DFT results

With r2SCAN, we obtain for the (001) surface of Zn₂GeAs₃ in Cc (outermost layer Zn₂Ge, subsurface 3 As) a work function of 3.85 eV. Calculations on largely disordered Au3Zr on amorphous Al2O3 with r2SCAN with HSE06 band edges (remark: a learned potential made the glass; doubtful) yield a hole barrier of 4.392 eV. With r2SCAN+rVV10, we obtain for SrEuAg₂Sb₂ in P3̄m1 a plasma frequency of 1.14 eV, a rms Fermi velocity of 3.72 ×10⁵ m/s, a resistivity times mean free path of 147 ×10⁻¹⁶ Ω m², a lowest plasma frequency of 0.14 eV, a highest plasma frequency of 1.40 eV and a resistivity times mean free path along best axis of 98.9 ×10⁻¹⁶ Ω m². Calculations on FeMo2Se4 in P-1 with r2SCAN yield a mean Bader charge (Fe) of 0.42 e, a mean Bader charge (Mo) of 0.97 e and a mean Bader charge (Se) of -0.59 e. Calculations on Sr₂Au₃Zn₆ in P6̄2m with r2SCAN yield a mean Bader charge (Sr) of 1.43 e, a mean Bader charge (Au) of -1.16 e and a mean Bader charge (Zn) of 0.10 e. With r2SCAN, we obtain for TbBi₂O₄Cl in P4/mmm a mean Bader charge (Tb) of 2.25 e, a mean Bader charge (Bi) of 1.89 e, a mean Bader charge (O) of -1.31 e and a mean Bader charge (Cl) of -0.78 e. With r2SCAN, we obtain for Nb3BAs in Cmcm an elastic constant (C44) of 89.3 GPa, an elastic constant (C55) of 123 GPa and an elastic constant (C66) of 136 GPa. With GLLB-SC, we obtain for SrPbF₄ in P4/mmm a theoretical excess of the least direct gap over the band gap in GLLB-SC of 0.68 eV. Calculations on beta-TaON in P21/c (at 300 K) with r2SCAN yield a cubic forces at classical thermal displacements percent of harmonic of 11, a four phonon percent of heat carrying phonons scattering of 2 and a tunnelling percent of conductivity of 1. With LDA, we obtain for HfNb₂C₂ in Immm a volume of 13.4 Å³/atom. With vdW-DF-cx, we obtain for YGaC in C2/m (no spin) a density of 6.00 g/cm³ and a states at Fermi level of 0.157 per eV per atom. Calculations on Na₃ScF₇ in Cm with HSE06 yield a sizes of the largest moments within atomic spheres (F) of 0.26 μB. With r2SCAN, we obtain for ScTiRh₂ in P4/mmm a colour CIELAB (L*) of 72, a colour CIELAB (a*) of 7, a colour CIELAB (b*) of 1 and a colour CIELAB (C*) of 7. With r2SCAN, we obtain for CePt₄In in F4̄3m (+1% biaxial strain in the (001) plane) a density of states within about 0.2 eV of the Fermi level of 0.776 states/eV per atom, an energy relative to the unstrained cell of 2.499 meV/atom and a mean in-plane stress, positive in tension of 2.104 GPa. Calculations on YMo₆Se₈ in R3̄ with r2SCAN yield an electrons per atom (filled shells, Y 4d) of 1.7, an electrons per atom (filled shells, Mo 4d) of 5.2, a band centre from the Fermi level (filled shells, Mo 4d) of -2.46 eV, an electrons per atom (filled shells, Se 4p) of 4.4 and a band centre from the Fermi level (filled shells, Se 4p) of -3.58 eV. Calculations on Co₂PtPdCuSi in Pmm2 (1 + 1 superlattice) with LDA yield a net moment of 0.42 μB/atom.